crystal	symmetry	case	method	conduction band minimum below the vacuum level [eV]
farringtonite-type Co3(PO4)2(011) surface	P21/c, monoclinic	terminated by O (out of PO), with Co, O, P (out of PO) and O beneath, from the bulk band edges	HSE06	3.04